Compound & Symmetry & Case & Theory & Result \\
\hline
Ag2Te & Pnma & temperature: 600 & PET-OMat, anharmonic (SCPH), on a structure that the potential relaxed and DFT didn't & MLP-based SCPH phonon entropy S$_{ph}$ at 600 K 210.6 J/(mol K); temperature above which the structure is dynamically stable by SCPH with a machine-learning interatomic potential 660 K \\
KBa$_{3}$SnBi & Pmc2$_{1}$ & temperature: 600 & PET-OMat, anharmonic (SCPH), on a structure that the potential relaxed and DFT didn't & MLP-based SCPH phonon entropy S$_{ph}$ at 600 K 435.0 J/(mol K); temperature above which the structure is dynamically stable by SCPH with a machine-learning interatomic potential 0.0 K; MLIP-based SCPH anharmonicity σ at T = 600 K excluding zero-point fluctuations 0.41 \\
NaAgTe & Pnma & temperature: 600 & PET-OMAD, anharmonic (SCPH), on a structure that the potential relaxed and DFT didn't & MLP-based SCPH phonon entropy S$_{ph}$ at 600 K 188.7 J/(mol K); temperature above which the structure is dynamically stable by SCPH with a machine-learning interatomic potential 0.0 K \\
Ba2Sn & P-62m & temperature: 600 & PET-OMat, anharmonic (SCPH), on a structure that the potential relaxed and DFT didn't & MLP-based SCPH phonon entropy S$_{ph}$ at 600 K 216.9 J/(mol K); temperature above which the structure is dynamically stable by SCPH with a machine-learning interatomic potential 0.0 K; MLIP-based SCPH anharmonicity σ at T = 600 K excluding zero-point fluctuations 0.38 \\
LiAgTe & Pnma & temperature: 600 & PET-OMAD, anharmonic (SCPH), on a structure that the potential relaxed and DFT didn't & MLP-based SCPH phonon entropy S$_{ph}$ at 600 K 175.8 J/(mol K); temperature above which the structure is dynamically stable by SCPH with a machine-learning interatomic potential 0.0 K \\